Computed values

| Compound | Symmetry | Method | Remark | Result |
|---|---|---|---|---|
| delafossite ScCuO2 | R-3m | PET-MAD-S 1.6 (machine-learned potential) | - | unit cell volume (hexagonal axes, Z = 3) 152.5 Å³ |
| monoclinic C5H8NO3PTe | P21/c | r2SCAN+D3(BJ) | - | unit cell volume 869.1 Å³; number of atoms in the cell 76; volume per atom 11.44 Å³ |
| monoclinic SbAs3S4Te2 | Cm | DFT (PBEsol) | - | cell volume 565.4 Å³; number of formula units Z 2 |
| tetragonal PrB2C2 | P4/mbm | r2SCAN meta-GGA | - | conventional cell volume (Z = 2) 113.2 Å³ |
| orthorhombic LaBr2Cl | Cmcm | SevenNet-l3i5 (machine-learned potential) | doubtful: it relaxed to a cell whose proportions differ from the given one's by over 8% | unit cell volume (Z = 4) 581.6 Å³ |
| rhombohedral ScInO3 | R32 | MACE-MPA-0+D3(BJ) (machine-learned potential) | - | unit cell volume (hexagonal axes, 30 atoms) 372.4 Å³ |
| trigonal As2Te | P-3m1 | r2SCAN+rVV10 | - | volume of the unit cell (Z = 3) 224.5 Å³ |
| tetragonal Cs2GeClBr5 | I4mm | HSE06 hybrid DFT | - | unit cell volume 650.2 Å³; number of formula units Z 2; volume per atom 36.12 Å³ |
| tetragonal In2GeF4 | I4/mmm | rVV10 | - | volume of the conventional unit cell 251.1 Å³; number of atoms in the cell 14 |
| rhombohedral ordered Cd0.75Zn0.25Se0.25Te0.75 | R3m | DFT (PBEsol) | - | volume of the conventional unit cell (hexagonal axes) 743.9 Å³; number of atoms in the cell 24; volume per atom 31.00 Å³ |
| monoclinic CdI3 | C2 | PET-MAD-S 1.6 (machine-learned potential) | - | cell volume V (16 atoms) 717.4 Å³ |
| orthorhombic CsTl3F4 | Pmc21 | r2SCAN meta-GGA | - | unit-cell volume (Z = 2) 381.4 Å³; volume per atom 23.84 Å³ |
| orthorhombic MgIrAl | Pnma | r2SCAN meta-GGA | - | volume of the conventional unit cell (12 atoms) 186.4 Å³; volume per atom 15.53 Å³ |
| monoclinic Na2CuFe3O8 | C2/m | r2SCAN meta-GGA | - | volume of the unit cell (Z = 2) 328.4 Å³ |
| hexagonal ZrP2 | P6/mmm | DFT (PBEsol) | - | unit cell volume 47.68 Å³; number of atoms in the cell 3; volume per atom 15.89 Å³ |
| orthorhombic TiRu3O8 | Immm | r2SCAN meta-GGA | - | conventional cell volume (Z = 2) 253.4 Å³ |
| Hg2Zn3Te3Se2 | Cm | DFT (PBE) | - | unit cell volume 599.7 Å³; number of formula units Z 2 |
| monoclinic InB7P5As3 | Cm | GFN1-xTB (tight binding) | - | cell volume V 442.6 Å³; number of atoms in the cell 32; volume per atom 13.83 Å³ |
| orthorhombic NaPbLaTe3 | Imm2 | r2SCAN+rVV10 | - | volume of the unit cell (Z = 2) 411.0 Å³; volume per atom 34.25 Å³ |
| Sc2Al3Ge | R-3m | DFT (PBEsol) | - | volume of the unit cell (hexagonal axes) 313.2 Å³; number of atoms in the cell 18 |
| tetragonal CO2 | P42/mnm | r2SCAN+D3(BJ) | doubtful: two programs disagree under rVV10 | unit cell volume 83.88 Å³; number of formula units Z 2; volume per atom 13.98 Å³ |
| rhombohedral ordered PbS0.2Se0.4Te0.4 | R3m | HISS | - | cell volume (hexagonal axes, 30 atoms) 914.7 Å³ |
| rhombohedral Ta2Ti3Ir | R-3m | SCAN+rVV10 | - | volume of the unit cell (hexagonal axes) 292.6 Å³; number of formula units Z 3 |
| orthorhombic W3Pt11 | Amm2 | r2SCAN meta-GGA | - | volume of the unit cell (28 atoms) 426.7 Å³ |